Calculated properties

r²SCAN gives ordered RuSb₀.₅As₁.₅ in #6 an isochoric heat capacity (50 K) of 13.5 J/(mol K), an isochoric heat capacity (100 K) of 41.1 J/(mol K), an isochoric heat capacity (200 K) of 63.3 J/(mol K), an isochoric heat capacity (298 K) of 69.3 J/(mol K), an isochoric heat capacity (600 K) of 73.5 J/(mol K) and an isochoric heat capacity (1000 K) of 74.4 J/(mol K). PBEsol+DMFT predicts that Zn₂Ni₁₂CuAg in #65 (-1.5% (001) biaxial strain) has an electronic heat capacity coefficient γ of 170.2 mJ/(mol K²). r²SCAN+U predicts that Cs₂PuV₃F₁₂ in #12 has an energy above hull of 22 meV/atom, a states at Fermi level of 0.19 per eV per atom, an unenhanced Sommerfeld coefficient of 7.9 mJ/(mol K²), a density of 4.88 g/cm³ and a formation energy with spin-orbit coupling of -3.348 eV/atom. r²SCAN gives Fe₄RhPd in #216 an energy above hull of 146 meV/atom, a cohesive energy of 4.71 eV/atom, a states at Fermi level of 0.48 per eV per atom, an unenhanced Sommerfeld coefficient of 6.78 mJ/(mol K²) and a density of 9.31 g/cm³. PBEsol predicts that ordered Sc₀.₇₅Ga₀.₂₅N in #47 has a lowest optical phonon at the zone centre (negative if imaginary) of 102.0 cm⁻¹, a mean linear thermal expansion coefficient at 300 K of 9.664 10⁻⁶/K, a mean Grüneisen parameter at 300 K of 2.079, a heat capacity at constant pressure at 300 K of 39.22 J/(mol K) and an entropy at 298.15 K of 34.64 J/(mol K). r²SCAN gives CeGa in Cmcm an energy above hull of 0.0 meV/atom, a cohesive energy of 4.02 eV/atom, a states at Fermi level of 1.07 per eV per atom, an unenhanced Sommerfeld coefficient of 5.04 mJ/(mol K²) and a density of 6.61 g/cm³. PBEsol+DMFT gives a (101) film of Pt3Ga (about 9 Å thick, with Pd for the outermost Pt) an electronic heat capacity coefficient γ of 4.740 mJ/(mol K²). r²SCAN predicts that ordered BaIn₀.₅Ga₀.₅ in #38 has an energy above hull of 72 meV/atom, a cohesive energy of 2.79 eV/atom, a states at Fermi level of 0.81 per eV per atom, an unenhanced Sommerfeld coefficient of 3.82 mJ/(mol K²) and a density of 5.06 g/cm³. r²SCAN+rVV10 gives K₂TiS₃ in #15 an isochoric heat capacity (50 K) of 48.0 J/(mol K), an isochoric heat capacity (100 K) of 90.6 J/(mol K), an isochoric heat capacity (200 K) of 125.4 J/(mol K), an isochoric heat capacity (298 K) of 137.4 J/(mol K), an isochoric heat capacity (600 K) of 146.4 J/(mol K) and an isochoric heat capacity (1000 K) of 148.2 J/(mol K). r²SCAN+rVV10 predicts that NiPtS₄ in #10 has an isochoric heat capacity (50 K) of 19.8 J/(mol K), an isochoric heat capacity (100 K) of 58.8 J/(mol K), an isochoric heat capacity (200 K) of 111.6 J/(mol K), an isochoric heat capacity (298 K) of 130.2 J/(mol K), an isochoric heat capacity (600 K) of 144.6 J/(mol K) and an isochoric heat capacity (1000 K) of 147.6 J/(mol K). r²SCAN+U gives MnGe(BO₃)₂ in #148 an isochoric heat capacity (50 K) of 12 J/(mol K), an isochoric heat capacity (100 K) of 48 J/(mol K), an isochoric heat capacity (200 K) of 111 J/(mol K), an isochoric heat capacity (298 K) of 152 J/(mol K), an isochoric heat capacity (600 K) of 209 J/(mol K) and an isochoric heat capacity (1000 K) of 232 J/(mol K). r²SCAN predicts that Ag₅Zn₈:Sn (6 Sn_Zn per 16 Zn sites) (remark: it fails the test of stability) has a volume change on forming from the elements of 1.16 %, a heat of formation of 0.0626 eV/atom and an energy above competing phases of 0.087 eV/atom. r²SCAN predicts that VMn₃Ir₄ in #47 has an energy above hull of 12 meV/atom, a cohesive energy of 5.85 eV/atom, a states at Fermi level of 0.52 per eV per atom, an unenhanced Sommerfeld coefficient of 9.92 mJ/(mol K²), a density of 14.95 g/cm³ and a formation energy with spin-orbit coupling of -0.492 eV/atom. a learned potential, harmonic, at constant volume, without any electrons' part, on a structure that the potential relaxed and DFT didn't gives TeO₂ in #14 a harmonic heat capacity at 298 K by a learned potential of 56.7 J/(mol K). Experimentally, TeO2 (P41212) has a heat capacity of 15.89 cal/(mol K) (298 K). r²SCAN predicts that Cs₂Cd(SeO₃)₂ in #166 has a vibrational entropy (50 K) of 50 J/(mol K), a vibrational entropy (100 K) of 128 J/(mol K), a vibrational entropy (200 K) of 245 J/(mol K), a vibrational entropy (298 K) of 330 J/(mol K), a vibrational entropy (600 K) of 500 J/(mol K) and a vibrational entropy (1000 K) of 635 J/(mol K). r²SCAN gives ordered LaMg₀.₈Zn₀.₂ in #123 an energy above hull of 2 meV/atom, a cohesive energy of 2.96 eV/atom, a states at Fermi level of 0.87 per eV per atom, an unenhanced Sommerfeld coefficient of 4.08 mJ/(mol K²) and a density of 4.67 g/cm³.